Ba₈ZnCd₃ intermetallic in C2/m by HISS -> cell volume 1141 Å³, number of formula units Z 2, volume per atom 47.54 Å³
CaPd₃B (calcium palladium boride) in P4mm by HSE12s -> conventional cell volume (5 atoms) 77.98 Å³
Fe₂O₃ (iron oxide) in C2/c by r2SCAN+U -> unit cell volume 877.6 Å³, number of atoms in the cell 80
wurtzite CdO in P63mc by SCAN -> volume of the unit cell 64.53 Å³, number of atoms in the cell 4
CdHg2S3 in Cmc21 by PBE -> unit cell volume 638.5 Å³, number of atoms in the cell 24, volume per atom 26.61 Å³
Ca₂Fe₇O₁₁ (calcium iron oxide) in C2/m by r2SCAN+rVV10 -> cell volume V (Z = 2) 414.8 Å³
Zr₂Fe₃Si₄ (zirconium iron silicide) in Cmce by r²SCAN -> conventional cell volume (Z = 4) 496.4 Å³, volume per atom 13.79 Å³
Ag₄SF₄ in C2/m by r²SCAN -> volume of the conventional unit cell (18 atoms) 288.5 Å³, volume per atom 16.03 Å³
CsAgBr₂ (cesium silver bromide) in Cmcm by optB86b-vdW -> volume of the unit cell (16 atoms) 531.2 Å³, volume per atom 33.20 Å³
In₄Sb₃As in P4̄3m by PBE -> cell volume 277.9 Å³, number of atoms in the cell 8, volume per atom 34.74 Å³
Sc₆C₂Sb₃ in I4/mmm by r²SCAN -> unit cell volume 460.9 Å³, number of formula units Z 2, volume per atom 20.95 Å³
Tc3Co in Pmm2 by r²SCAN -> unit cell volume (Z = 4) 212.5 Å³, volume per atom 13.28 Å³
CaYO4 in Cm by PBEsol -> unit cell volume (Z = 2) 159.2 Å³
CsRbGe2Br6 in P4/mmm by PBE -> volume of the unit cell 702.3 Å³, number of atoms in the cell 20
NaBaPtH₅ (sodium barium platinum hydride) in Imm2 by r²SCAN -> unit-cell volume 237.1 Å³, number of atoms in the cell 16
Mg₂GaSi (magnesium gallium silicide) in Amm2 by PBEsol -> volume of the conventional unit cell (Z = 2) 152.4 Å³, volume per atom 19.05 Å³